At the r2SCAN+rVV10 level, the 57Fe Mössbauer spectrum of C24H16FeN10Se2 (P-1) shows a δIS (Fe, rel. to α-Fe) of 0.35 mm/s, a Mössbauer quadrupole splitting of iron of -0.50 mm/s, an EFG tensor eigenvalue Vzz for Fe of -2.88 ×10²¹ V/m² and an electric field gradient asymmetry η at the iron nucleus of 0.48.